Simulation summary

| formula | symmetry | theory | remark | result |
|---|---|---|---|---|
| TiNbAl6 | C2/m | PET-MAD-S 1.6 (machine-learned potential) | - | volume of the conventional unit cell (16 atoms) 250.8 Å³; volume per atom 15.67 Å³ |
| 1T-SnSSe | - | PBE+D3(BJ) | - | volume of the conventional unit cell 72.11 Å³; number of formula units Z 1 |
| SnAu2InBi | P3m1 | DFT (PBEsol) | - | volume of the conventional unit cell 274.8 Å³; number of atoms in the cell 10 |
| tetragonal ZrTi$_{2}$Pd$_{5}$ | P4mm | PET-OMAD-S (machine-learned potential) | - | volume of the conventional unit cell 125.9 Å³; number of atoms in the cell 8; volume per atom 15.74 Å³ |
| cubic EuSe (europium monoselenide) | Fm-3m | MACE-MPA-0 (machine-learned potential) | - | volume of the conventional unit cell (Z = 4) 229.5 Å³ |
| Mg2Bi | P6/mmm | SevenNet-l3i5 (machine-learned potential) | doubtful: it relaxed to a cell whose proportions differ from the given one's by over 8% | volume of the conventional unit cell (Z = 1) 79.25 Å³ |
| orthorhombic Cu$_{3}$TaSe$_{2}$S$_{2}$ | Cmm2 | PET-OMat-S (machine-learned potential) | - | volume of the conventional unit cell (Z = 2) 354.6 Å³ |
| monoclinic CuAl$_{2}$Cl$_{8}$ (copper(II) chloroaluminate) | P2$_{1}$/c | r²SCAN+rVV10 | - | volume of the conventional unit cell (22 atoms) 557.3 Å³ |
| hexagonal HfAl$_{2}$Ga$_{6}$ | P6/mmm | DFT (PBEsol) | - | volume of the conventional unit cell 152.3 Å³; number of atoms in the cell 9 |
| Hf3ZrC2Se2 | P3m1 | DFT (r2SCAN) | - | volume of the conventional unit cell (8 atoms) 128.1 Å³ |
| tetragonal ZrCoGe$_{2}$ | P4/nmm | DFT (r2SCAN) | - | volume of the conventional unit cell (Z = 2) 128.0 Å³ |
| trigonal Li$_{2}$ZrI$_{6}$ | P-31m | r²SCAN+rVV10 | - | volume of the conventional unit cell (Z = 1) 306.2 Å³ |
| LaIr2In9 | P6/mmm | DFT (PBEsol) | - | volume of the conventional unit cell 280.1 Å³; number of atoms in the cell 12 |
| tetragonal PdRh$_{2}$Pt | I-4m2 | SevenNet-l3i5 (machine-learned potential) | - | volume of the conventional unit cell (8 atoms) 119.5 Å³ |
| hexagonal CsMo$_{3}$S$_{3}$ | P6$_{3}$/m | r²SCAN+rVV10 | - | volume of the conventional unit cell (14 atoms) 327.5 Å³ |
| C15 MgCu$_{2}$ | - | DFT-LDA | - | volume of the conventional unit cell (24 atoms) 320.2 Å³; volume per atom 13.34 Å³ |
| tetragonal Ba$_{2}$ZrRuO$_{6}$ | P4/mmm | DFT (PBEsol) | - | volume of the conventional unit cell 136.2 Å³; number of formula units Z 1 |
| orthorhombic ZrPd$_{2}$Al | Immm | PET-OMAD-S (machine-learned potential) | - | volume of the conventional unit cell (8 atoms) 130.0 Å³; volume per atom 16.25 Å³ |
| KAlF4 | P2/c | DFT (r2SCAN) | - | volume of the conventional unit cell 172.9 Å³; number of atoms in the cell 12; volume per atom 14.41 Å³ |
| wurtzite boron monophosphide | P6$_{3}$mc | WC | - | volume of the conventional unit cell (4 atoms) 47.28 Å³ |
| zinc blende aluminum monophosphide | - | PBE+SOC | - | volume of the conventional unit cell 166.9 Å³; number of atoms in the cell 8 |
| rhombohedral Li$_{8}$PbO$_{6}$ (octalithium plumbate) | R-3 | WC | - | volume of the conventional unit cell (hexagonal axes) 428.3 Å³; number of formula units Z 3 |
| tetragonal ErFeGa$_{5}$ | P4/mmm | DFT (PBEsol) | - | volume of the conventional unit cell 115.1 Å³; number of atoms in the cell 7 |
| ThGa2C2 | P-3m1 | vdW-DF3-opt2 | - | volume of the conventional unit cell 70.55 Å³; number of formula units Z 1 |